DFT results

crystal; symmetry; theory; light transmittance τv of a 10 nm layer [%]; hyperbolic spectral bandwidth Δ(ħω) [eV]; mean imaginary dielectric constant ε₂ due to interband transitions at wavelengths of 800 to 2500 nm
Ru3GaAl2; Cmmm; r2SCAN; 62; 0.00; 8.5
BiBaO3; C2/m; r2SCAN; 75; 1.05; 2.3
In5Ca3Br12; P-62m; r²SCAN+rVV10; 91; 0.00; 1.3
NbBi2CaO8; Cmmm; r2SCAN; 80; 0.63; 1.0
TaBaTeO6; P-31c; r2SCAN; 87; 0.61; 0.00